DFT results

When NiCoPdIrSi2 (space group Pmm2) is calculated with HSE06 hybrid DFT, the unit cell volume (Z = 1) is 72.98 Å³.
When Bi4O5Se (space group C2/c) is calculated with r2SCAN+rVV10, the unit cell volume (40 atoms) is 699.2 Å³.
When AlAuSiTe4 (space group I-4) is calculated with HSE06+D3, the unit cell volume is 395.2 Å³ and the number of atoms in the cell is 14.
When GeSi2C2Sn (space group I-4m2) is calculated with DFT (PBEsol), the unit cell volume is 183.7 Å³, the number of formula units Z is 2 and the volume per atom is 15.31 Å³.
We ran r2SCAN meta-GGA on the Hf-Au compound HfAu2 (space group P6222) and found that its unit cell volume (Z = 3) is 167.4 Å³.
We ran revTPSS on HfZrAl (space group P63/mmc) and found that its unit cell volume (6 atoms) is 118.6 Å³.
We ran r2SCAN+rVV10 on the scandium iridium boride ScIr3B (space group Pm-3m) and found that its unit cell volume is 69.20 Å³ and its number of formula units Z is 1.
When ZnSr2NAs (space group P21/m) is calculated with PET-OMAD-S (machine-learned potential), the unit cell volume is 220.4 Å³ and the number of formula units Z is 2.
When the thallium tin sulfide TlSn4S8 (space group C2/m) is calculated with r2SCAN+rVV10, the unit cell volume (Z = 2) is 726.7 Å³.
When ZnGa6SnN8 (space group P-42m) is calculated with PET-OMat-S (machine-learned potential), the unit cell volume is 197.1 Å³ and the number of atoms in the cell is 16.
We ran SevenNet-0 (machine-learned potential) on the Pt-Ag compound PtAg (space group P-6m2) and found that its unit cell volume (2 atoms) is 33.10 Å³.
We ran PET-OMat-S+D3(BJ) (machine-learned potential) on the sodium lithium silver carbide Na2LiAg3C6 (space group R32) and found that its unit cell volume (hexagonal axes) is 692.9 Å³ and its number of formula units Z is 3.